First-principles data

| Formula | Symmetry | Functional | Result |
|---|---|---|---|
| LiLa3SnS7 (lithium lanthanum tin sulfide) | P63 | r2SCAN meta-GGA | conventional cell volume 564.2 Å³; number of atoms in the cell 24; volume per atom 23.51 Å³ |
| VP2O7 | C2/c | r²SCAN+U | volume of the unit cell (Z = 4) 484.0 Å³; volume per atom 12.10 Å³ |
| BeP2 (beryllium diphosphide) | I41/amd | r²SCAN+rVV10 | unit cell volume (Z = 4) 186.8 Å³; volume per atom 15.57 Å³ |
| La2YbRh2 | Cmmm | r2SCAN meta-GGA | volume of the unit cell (10 atoms) 266.3 Å³ |
| La2FeGe4 (lanthanum iron germanide) | Amm2 | MACE-MPA-0 (machine-learned potential) | unit cell volume (Z = 2) 309.6 Å³; volume per atom 22.11 Å³ |
| wurtzite ZnS | P63mc | WC | volume of the conventional unit cell (Z = 2) 78.98 Å³ |
| Hf-Ti-In-Al compound HfTiInAl | P4mm | HSE06 hybrid DFT | unit cell volume 75.07 Å³; number of formula units Z 1 |
| ordered V3Sn0.5Ge0.5 | Pm-3 | AM05 | volume of the unit cell (8 atoms) 110.7 Å³ |
| Al-Rh-Ni compound Al4RhNi | I422 | optB86b-vdW | unit cell volume 179.5 Å³; number of formula units Z 2; volume per atom 14.96 Å³ |
| BiRuFe2O6 (bismuth ruthenium iron oxide) | R3 | SevenNet-0 (machine-learned potential) | cell volume (hexagonal axes, Z = 3) 362.7 Å³; volume per atom 12.09 Å³ |
| Al5InAs6 (aluminum indium arsenide) | P-31m | HSE03 | cell volume (12 atoms) 227.8 Å³ |
| InTe2 (indium telluride) | P21/c | r²SCAN+rVV10 | volume of the conventional unit cell (Z = 8) 838.6 Å³ |